Compound; Space group; Theory; Total spin moment per formula unit [μB]
La2CoRh4P3; P-4m2; r2SCAN meta-GGA; 2.5
MnPdNi4; F-43m, #216; HISS; 7.30